Simulation summary

DFT-r2SCAN run on Au1 Nb2 Ru1 (#123) finished: elastic constant C11 = 289 GPa, elastic constant C12 = 211 GPa, elastic constant C13 = 168 GPa, elastic constant C33 = 369 GPa, elastic constant C44 = 134 GPa, elastic constant C66 = 137 GPa
DFT-HSE06 run on CuTi2As3 (P-4m2) finished: calculated electronic band gap = 0.00 eV
r²SCAN+rVV10 run on Ho2 K3 Se6 Tm1 (#12) finished: m_h* along a = 0.49 m_0, m_h* along b = 0.49 m_0, out-of-plane hole effective mass (⊥ ab) = 3.0 m_0
DFT-r2SCAN run on Au2 Ca1 O16 S4 (#12), absolute temperature 600 K finished: median group velocity of heat-carrying phonons along the direction of highest thermal conductivity = 2.0 km/s, median τ_ph (heat carriers, highest-κ direction) = 2.0 ps
DFT-r2SCAN run on Ta3 Te4 (#12), (0 0 1) facet, outermost layer Ta, subsurface Te and, on the other side, outermost layer Te, subsurface Ta finished: average surface energy of the two slab faces = 0.87 J m-2, average tensile surface stress (τ_11 + τ_22)/2 = -0.5 N/m
r²SCAN with HSE06 band edges run on BaSbO2Cl (Cmcm), Ba on Sb's site (remark: further charges may be stable) finished: number of unpaired electrons in the 0 charge state = 1, number of unpaired electrons in the -1 charge state = 0.00
DFT-r2SCAN run on HfIr2Au (P4/mmm) finished: electronic DOS at the Fermi energy = 0.78 per eV per atom
r²SCAN+rVV10 run on C₁₂H₁₃NO₃S (#4) finished: mean net atomic charge of C from Bader analysis = 0.30 e, mean net atomic charge of H from Bader analysis = 0.09 e, mean net atomic charge of O from Bader analysis = -1.19 e, mean net atomic charge of N from Bader analysis = -1.28 e, mean net atomic charge of S from Bader analysis = 0.10 e
DD-PBE0 run on C₅H₁₁NO₂ (#14) finished: calculated electronic band gap = 9.87 eV
DFT-r2SCAN run on Sc2Zn15Ga2 (R-3m) finished: unscreened Drude plasma frequency ħω_p = 4.36 eV, lowest unscreened intraband plasma energy over electric-field directions = 4.12 eV, lowest-energy plasmon = 12.93 eV, solar energy absorption of an opaque layer = 35 %, luminous transmittance of a 10 nm thick film = 12 %, spectral width of the hyperbolic regime = 0.00 eV
DFT-HSE06 run on Mg1 O8 Ti3 Zn2 (#12) finished: calculated electronic band gap = 1.56 eV
DFT-r2SCAN run on Co2 V1 Zr2 (#71) finished: mean net atomic charge of Zr from Bader analysis = 1.37 e, mean net atomic charge of V from Bader analysis = 0.38 e, mean net atomic charge of Co from Bader analysis = -1.56 e
DFT (LDA) run on Bi4 Sb2 Se4 Te5 (#1), lead incorporated on the antimony sublattice (Pb_Sb) (next to 4 Se and 2 Te), substitution level 1/4 (remark: doubtful: it includes the strain energy of another functional's geometry) finished: ΔE_sub = -0.27 eV
MACE-MPA-0 (machine-learned potential) run on O11 Sr1 Ta4 (#182), +2% uniaxial strain parallel to [11̄00] finished: elastic strain energy = 1.504 meV/atom, σ (uniaxial, tension positive) = 1.917 GPa
r²SCAN+U+rVV10 run on Cl8 Cs3 Fe2 Tl1 (#5) finished: mean net atomic charge of Cs from Bader analysis = 0.88 e, mean net atomic charge of Tl from Bader analysis = 0.73 e, mean net atomic charge of Fe from Bader analysis = 1.31 e, mean net atomic charge of Cl from Bader analysis = -0.75 e
r²SCAN+rVV10 with HSE06 band edges run on film of 1T-PdTe₂ (0001) on trigonal CaZn₂P₂ (0001) (remark: this method failed a lab check: a barrier's change between two metals on one substrate) finished: n-type SBH = 1.42 eV, p-type SBH = 0.07 eV
DFT-r2SCAN run on Ca3NiC4 (C2/m) finished: Ca-3d N(E_F) per eV per Ca atom = 0.45, Ni-3d N(E_F) per eV per Ni atom = 0.14, C-2p N(E_F) per eV per C atom = 0.29
DFT-r2SCAN run on Fe2 K1 S3 (#63), absolute temperature 300 K finished: median speed of the phonons responsible for heat conduction along the hardest heat-flow direction = 1.3 km/s, median lifetime of heat-carrying phonons along the direction of lowest thermal conductivity = 6.8 ps
DFT-r2SCAN run on ScRuSi (P-62m), Sn substituting for Si (9-fold site), 1 in 9 finished: near-Fermi-level density of states (DOS, window half-width ≈ 0.4 eV) = 0.283 states/eV per atom
DFT-r2SCAN run on Ag3RuCl2F6 (C2/m) finished: splitting between the top valence band and the next same-spin band = 0.00 eV
DFT-r2SCAN run on antiperovskite Sc₃PbB finished: Im ε_inter at ħω = 3 eV = 15, Im ε_inter at ħω = 5 eV = 5.9
DFT-r2SCAN run on CuMg5O6 (C2/m) finished: total magnetic moment per atom = 0.00 μB per atom
MS-PBEl run on Au1 Mn1 O2 (#12) (remark: not the ground state) finished: cell volume per atom = 12.8 Å^3/atom
DFT-r2SCAN run on Ga3 Lu5 O1 (#140) finished: mean net atomic charge of Lu from Bader analysis = 1.54 e, mean net atomic charge of Ga from Bader analysis = -2.07 e, mean net atomic charge of O from Bader analysis = -1.47 e